Computed values

AuInS (P21/c), In vacancy by r²SCAN with HSE06 band edges → unpaired electron number in the q = +1 state 0.00, unpaired electron number in the q = 0 state 1, unpaired electron number in the q = -1 state 0.00
CaB2Se4 (Cccm) by LAK → calculated lowest direct band-gap energy E_dir 1.996 eV